| Compound | Theory | W$_{sep}$ [J m⁻²] | Shortest film–substrate distance [Å] | Contact potential difference [eV] |
|---|---|---|---|---|
| orthorhombic ScSi(010) on antifluorite Ir$_{2}$P(110) | r2SCAN+rVV10 | 3.93 | 2.37 | -2.50 |